Cu3Au in P6_3/mmc, hexagonal by DFT-r2SCAN → Cu 3d PDOS per atom integrated over occupied states 9.8, occupied Cu 3d band center relative to the Fermi level -2.73 eV, Au 5d PDOS per atom integrated over occupied states 9.7, occupied Au 5d band center relative to the Fermi level -5.16 eV
ZrTa2Tc3 in P4/mmm, tetragonal by DFT-r2SCAN → Zr 4d PDOS per atom integrated over occupied states 3.1, occupied Zr 4d band center relative to the Fermi level -2.14 eV, Ta 5d PDOS per atom integrated over occupied states 3.8, occupied Ta 5d band center relative to the Fermi level -2.66 eV, Tc 4d PDOS per atom integrated over occupied states 6.2, occupied Tc 4d band center relative to the Fermi level -2.21 eV
TlLuMnSe3 in Cmcm by r²SCAN+rVV10 → Mn 3d PDOS per atom integrated over occupied states 5.4, DOS-weighted average of E − E_VBM over occupied Mn 3d states -2.72 eV, Se 4p PDOS per atom integrated over occupied states 4.7, DOS-weighted average of E − E_VBM over occupied Se 4p states -2.37 eV
C8H7KS2 in P2_1/c, monoclinic by r²SCAN+rVV10 → K 3p PDOS per atom integrated over occupied states 6.0, DOS-weighted average of E − E_VBM over occupied K 3p states -12.91 eV, C 2p PDOS per atom integrated over occupied states 3.1, H 1s PDOS per atom integrated over occupied states 0.7, DOS-weighted average of E − E_VBM over occupied H 1s states -5.74 eV, S 3p PDOS per atom integrated over occupied states 4.5